DFT results

monoclinic NiPuCl₆ (space group C2/m, monoclinic); r2SCAN+U+rVV10; hole mass along the a-axis: 1.4 m0; b-axis hole effective mass: 5.3 m0
kesterite Ag₂ZnGeSe₄; DFT (r2SCAN); basal-plane hole effective mass: 0.83 m0; c-axis hole mass mh,c: 0.38 m0
trigonal Sr₃Sc₂IrO₉ (space group P3̄m1, trigonal); DFT (r2SCAN); basal-plane hole effective mass: 2.5 m0; c-axis hole mass mh,c: 5.4 m0
tetragonal Li₂LaGdF₈ (space group I4̄, tetragonal); DFT (r2SCAN); basal-plane hole effective mass: 27 m0; c-axis hole mass mh,c: 24 m0
tetragonal HgAl₂Po₄ (space group I4̄, tetragonal); r2SCAN+rVV10; basal-plane hole effective mass: 0.42 m0; c-axis hole mass mh,c: 0.51 m0
Sr2SnO4 (space group P42/ncm); DFT (r2SCAN); basal-plane hole effective mass: 6.9 m0; c-axis hole mass mh,c: 3.2 m0
monoclinic LiBa₂AlS₄ (space group P2₁/m, monoclinic); r2SCAN+rVV10; b-axis hole effective mass: 0.37 m0; hole effective mass at 4° from the a* axis: 3.3 m0; effective hole mass along a direction tilted 4° from the c axis: 8.9 m0
monoclinic KCu₂(SO₄)₂(OH)·H₂O (space group Cm, monoclinic); DFT (r2SCAN); b-axis hole effective mass: 5.2 m0; mh at 7° to [100]: 6.1 m0
Ba2Ca2BiSbO (space group I4mm); r2SCAN+rVV10; basal-plane hole effective mass: 0.18 m0; c-axis hole mass mh,c: 3.0 m0
monoclinic AlNbO₄ (space group P2/c, monoclinic); DFT (r2SCAN); effective hole mass along a direction tilted 21° from the normal to the a–b plane: 1.7 m0; mh at 21° to [100]: 2.3 m0; b-axis hole effective mass: 3.1 m0
monoclinic CaY₂F₈ (space group C2/m, monoclinic); DFT (r2SCAN); hole effective mass along a direction 18° from [101̄]: 2.5 m0; hole effective mass along a direction 9° from [101]: 15 m0; b-axis hole effective mass: 18 m0
rhombohedral Na₃Tl₃MnCl₈ (space group R3̄m, rhombohedral); r2SCAN+U+rVV10; basal-plane hole effective mass: 3.6 m0; c-axis hole mass mh,c: 0.84 m0
monoclinic RbK₃Cu₂As₂ (space group Pm, monoclinic); r2SCAN+rVV10; hole effective mass along a direction 12° from [101]: 2.9 m0; b-axis hole effective mass: 3.0 m0; hole effective mass along a direction 16° from [101̄]: 6.7 m0
rhombohedral FrCr(SeO₄)₂ (space group R3̄, rhombohedral); r2SCAN+U; basal-plane hole effective mass: 12 m0
C15H10BrNO2 (space group Cc); r2SCAN+rVV10; c-axis hole mass mh,c: 4.3 m0; b-axis hole effective mass: 50 m0
monoclinic Cs₂CaCe₂Se₆ (space group C2/m, monoclinic); r2SCAN+rVV10; b-axis hole effective mass: 1.6 m0; hole effective mass at 3° from the a* axis: 2.4 m0; effective hole mass along a direction tilted 3° from the c axis: 5.4 m0
monoclinic K₂Ni(CO₃)(PO₄) (space group P2₁/m, monoclinic); r2SCAN+U; b-axis hole effective mass: 5.9 m0; hole mass along the a-axis: 23 m0
La3EuHf4O14 (space group R-3m); DFT (r2SCAN); basal-plane hole effective mass: 5.5 m0; c-axis hole mass mh,c: 4.4 m0
LaOS (space group I4/mmm); DFT (r2SCAN); basal-plane hole effective mass: 1.0 m0; c-axis hole mass mh,c: 1.1 m0
goosecreekite (CaAl₂Si₆O₁₆·5H₂O); DFT (r2SCAN); hole effective mass at 16° from the a* axis: 10 m0; b-axis hole effective mass: 23 m0; effective hole mass along a direction tilted 16° from the c axis: 27 m0
ZnIn2VO6 (space group P1); r2SCAN+U; hole effective mass along a direction 26° from [110]: 3.1 m0; hole effective mass along a direction 19° from [101]: 8.8 m0; hole effective mass along a direction 18° from [11̄1̄]: 11 m0
monoclinic K₃Ce₂PrS₆ (space group C2/m, monoclinic); r2SCAN+rVV10; b-axis hole effective mass: 37 m0; hole mass along the a-axis: 37 m0
monoclinic BaAlSbSe₄ (space group P2₁/m, monoclinic); r2SCAN+rVV10; b-axis hole effective mass: 0.64 m0; effective hole mass along a direction tilted 16° from the normal to the a–b plane: 1.4 m0; mh at 16° to [100]: 3.7 m0
rhombohedral K₂GaAlF₆ (space group R3̄, rhombohedral); DFT (r2SCAN); basal-plane hole effective mass: 5.6 m0; c-axis hole mass mh,c: 7.4 m0